DFT results

Cs4Si2As3P (Cm, no. 8) / PBEsol / volume of the conventional unit cell: 680.3 Å³ / number of formula units Z: 2
zirconium tin oxide ZrSnO4 (Pmn21, no. 31) / CHGNet 0.3.0 (machine-learned potential) / volume of the conventional unit cell (Z = 2): 156.0 Å³
ilmenite (iron titanium trioxide) / HSE06 / volume of the conventional unit cell (hexagonal axes, 30 atoms): 315.3 Å³
Ba4Ag3Au15 (R32) / r2SCAN / volume of the conventional unit cell (hexagonal axes): 1526 Å³ / number of formula units Z: 3
InGa3P3Bi (R3m) / r2SCAN / volume of the conventional unit cell (hexagonal axes, Z = 3): 583.8 Å³ / volume per atom: 24.33 Å³
rubidium magnesium tin silicide Rb4Mg2SnSi (Amm2, no. 38) / mBEEF / volume of the conventional unit cell (16 atoms): 658.7 Å³
AuAg2In intermetallic (Pmmm, no. 47) / OFR2 / volume of the conventional unit cell (Z = 1): 71.61 Å³
HfCrGa4 intermetallic (Pmmm, no. 47) / PET-OMat-S (machine-learned potential) / volume of the conventional unit cell (Z = 1): 100.0 Å³ / volume per atom: 16.67 Å³
LiNbO3-type ZnSnO3 (R3c) / HSE06 / volume of the conventional unit cell (hexagonal axes, Z = 6): 338.3 Å³
chalcopyrite silver thioaluminate / r2SCAN / volume of the conventional unit cell: 339.0 Å³ / number of formula units Z: 4
C30H30Gd2N2O16 (P-1, no. 2) / r2SCAN+rVV10 / volume of the conventional unit cell: 790.4 Å³ / number of formula units Z: 1
La4Eu4Sb3As (Amm2, no. 38) / MACE-MPA-0 (machine-learned potential) / volume of the conventional unit cell: 780.0 Å³ / number of atoms in the cell: 24